Computed values

When BaMnO2Se (Cmcm, #63) is calculated with r2SCAN, the vibrational entropy (50 K) is 18.0 J/(mol K), the vibrational entropy (100 K) is 49.5 J/(mol K), the vibrational entropy (200 K) is 101.5 J/(mol K), the vibrational entropy (298 K) is 140.5 J/(mol K), the vibrational entropy (600 K) is 219.0 J/(mol K) and the vibrational entropy (1000 K) is 281.0 J/(mol K).
When HgCdS2 (P-4m2) is calculated with r²SCAN+rVV10, the vibrational entropy (50 K) is 38.8 J/(mol K), the vibrational entropy (100 K) is 74.0 J/(mol K), the vibrational entropy (200 K) is 126.4 J/(mol K), the vibrational entropy (298 K) is 162.4 J/(mol K), the vibrational entropy (600 K) is 229.6 J/(mol K) and the vibrational entropy (1000 K) is 280.0 J/(mol K).
When Zn5TeSe4 (I-4m2, #119) is calculated with r2SCAN, the vibrational entropy (50 K) is 50 J/(mol K), the vibrational entropy (100 K) is 139 J/(mol K), the vibrational entropy (200 K) is 278 J/(mol K), the vibrational entropy (298 K) is 371 J/(mol K), the vibrational entropy (600 K) is 540 J/(mol K) and the vibrational entropy (1000 K) is 667 J/(mol K).
When TiP-type HfAs is calculated with r2SCAN, the vibrational entropy (50 K) is 8.0 J/(mol K), the vibrational entropy (100 K) is 24.8 J/(mol K), the vibrational entropy (200 K) is 52.2 J/(mol K), the vibrational entropy (298 K) is 70.4 J/(mol K), the vibrational entropy (600 K) is 104.2 J/(mol K) and the vibrational entropy (1000 K) is 129.6 J/(mol K).
When Cu2ZnMnS4 (I-42m, #121) is calculated with r2SCAN, the vibrational entropy (50 K) is 28.8 J/(mol K), the vibrational entropy (100 K) is 82.4 J/(mol K), the vibrational entropy (200 K) is 177.6 J/(mol K), the vibrational entropy (298 K) is 246.4 J/(mol K), the vibrational entropy (600 K) is 379.2 J/(mol K) and the vibrational entropy (1000 K) is 480.0 J/(mol K).
When LaMoO4 (Cmcm, #63) is calculated with r²SCAN+U, the vibrational entropy (50 K) is 12.0 J/(mol K), the vibrational entropy (100 K) is 38.4 J/(mol K), the vibrational entropy (200 K) is 91.8 J/(mol K), the vibrational entropy (298 K) is 134.4 J/(mol K), the vibrational entropy (600 K) is 225.0 J/(mol K) and the vibrational entropy (1000 K) is 298.2 J/(mol K).
When rhombohedral LaGaO3 (R-3c) is calculated with r2SCAN, the vibrational entropy (50 K) is 7.5 J/(mol K), the vibrational entropy (100 K) is 28.5 J/(mol K), the vibrational entropy (200 K) is 73.0 J/(mol K), the vibrational entropy (298 K) is 110.0 J/(mol K), the vibrational entropy (600 K) is 187.0 J/(mol K) and the vibrational entropy (1000 K) is 248.5 J/(mol K).
When SrTb2O4 (Pnma, #62) is calculated with r2SCAN, the vibrational entropy (50 K) is 14.0 J/(mol K), the vibrational entropy (100 K) is 48.3 J/(mol K), the vibrational entropy (200 K) is 117.6 J/(mol K), the vibrational entropy (298 K) is 172.2 J/(mol K), the vibrational entropy (600 K) is 283.5 J/(mol K) and the vibrational entropy (1000 K) is 370.3 J/(mol K).
When ZrGeSeS3 (Cmc21, #36) is calculated with r²SCAN+rVV10, the vibrational entropy (50 K) is 15.6 J/(mol K), the vibrational entropy (100 K) is 53.4 J/(mol K), the vibrational entropy (200 K) is 123.6 J/(mol K), the vibrational entropy (298 K) is 175.2 J/(mol K), the vibrational entropy (600 K) is 274.2 J/(mol K) and the vibrational entropy (1000 K) is 349.2 J/(mol K).
We ran r2SCAN on monoclinic K3NaCr2O8 and found that its vibrational entropy (50 K) is 43 J/(mol K), its vibrational entropy (100 K) is 130 J/(mol K), its vibrational entropy (200 K) is 269 J/(mol K), its vibrational entropy (298 K) is 370 J/(mol K), its vibrational entropy (600 K) is 577 J/(mol K) and its vibrational entropy (1000 K) is 746 J/(mol K).
When copper chromium diselenide (CuCrSe2) (R3m, #160) is calculated with r2SCAN, the vibrational entropy (50 K) is 15.2 J/(mol K), the vibrational entropy (100 K) is 48.0 J/(mol K), the vibrational entropy (200 K) is 101.6 J/(mol K), the vibrational entropy (298 K) is 138.0 J/(mol K), the vibrational entropy (600 K) is 205.6 J/(mol K) and the vibrational entropy (1000 K) is 256.4 J/(mol K).
We ran r²SCAN+rVV10 on Sr3Te2Se (Immm) and found that its vibrational entropy (50 K) is 41.4 J/(mol K), its vibrational entropy (100 K) is 112.2 J/(mol K), its vibrational entropy (200 K) is 205.2 J/(mol K), its vibrational entropy (298 K) is 263.4 J/(mol K), its vibrational entropy (600 K) is 366.6 J/(mol K) and its vibrational entropy (1000 K) is 442.8 J/(mol K).
When Ag3SbF12 (P-1, #2) is calculated with r2SCAN, the vibrational entropy (50 K) is 67 J/(mol K), the vibrational entropy (100 K) is 170 J/(mol K), the vibrational entropy (200 K) is 339 J/(mol K), the vibrational entropy (298 K) is 466 J/(mol K), the vibrational entropy (600 K) is 720 J/(mol K) and the vibrational entropy (1000 K) is 918 J/(mol K).
We ran r2SCAN on Ti2Ni2GeSb (I-42d, #122) and found that its vibrational entropy (50 K) is 9.6 J/(mol K), its vibrational entropy (100 K) is 46.2 J/(mol K), its vibrational entropy (200 K) is 120.0 J/(mol K), its vibrational entropy (298 K) is 172.8 J/(mol K), its vibrational entropy (600 K) is 273.6 J/(mol K) and its vibrational entropy (1000 K) is 348.6 J/(mol K).
When Sc4Ru7Ge6 (Im-3m, #229) is calculated with r2SCAN, the vibrational entropy (50 K) is 39 J/(mol K), the vibrational entropy (100 K) is 162 J/(mol K), the vibrational entropy (200 K) is 382 J/(mol K), the vibrational entropy (298 K) is 537 J/(mol K), the vibrational entropy (600 K) is 823 J/(mol K) and the vibrational entropy (1000 K) is 1037 J/(mol K).
When NdNi2Ge2 (I4/mmm, #139) is calculated with r2SCAN, the vibrational entropy (50 K) is 19.5 J/(mol K), the vibrational entropy (100 K) is 61.5 J/(mol K), the vibrational entropy (200 K) is 130.0 J/(mol K), the vibrational entropy (298 K) is 175.5 J/(mol K), the vibrational entropy (600 K) is 260.5 J/(mol K) and the vibrational entropy (1000 K) is 323.5 J/(mol K).